First-principles data

NaCl-type magnesium selenide; r2SCAN; calculated band gap E_g: 2.47 eV; vs observed: MgSe (zinc blende, F-43m): band gap 4.05 eV (300 K)